| Compound | Symmetry | Case | Method | Result |
|---|---|---|---|---|
| Th2Se5 | No. 60 | Ta incorporated on the Th sublattice | the study of a defect (r2SCAN, against HSE06's band edges) | mid-gap defect formation energy in the most favourable chemical-potential limit 2.79 eV |
| vysotskite (PdS) | P42/m | interstitial Li | the study of a defect (r2SCAN, against HSE06's band edges) | mid-gap defect formation energy in the most favourable chemical-potential limit 0.22 eV; interstitial E_f at EF = Eg/2 (elemental chemical potential) -1.62 eV |
| MgBeAl3BO8 | No. 31 | Ne interstitial | the study of a defect (r2SCAN, against HSE06's band edges) | mid-gap defect formation energy in the most favourable chemical-potential limit 3.28 eV; interstitial E_f at EF = Eg/2 (elemental chemical potential) 3.28 eV |
| Ca4SnS5 | C2/m | interstitial H | the study of a defect (r2SCAN, against HSE06's band edges) | mid-gap defect formation energy in the most favourable chemical-potential limit 1.88 eV |
| Ag2CdSiTeS3 | No. 8 | Ni incorporated on the Ag sublattice | the study of a defect (r2SCAN, against HSE06's band edges) | mid-gap defect formation energy in the most favourable chemical-potential limit 0.68 eV |
| SnSe | No. 63 | H interstitial | the study of a defect (r2SCAN+rVV10, against HSE06's band edges) | mid-gap defect formation energy in the most favourable chemical-potential limit 1.67 eV |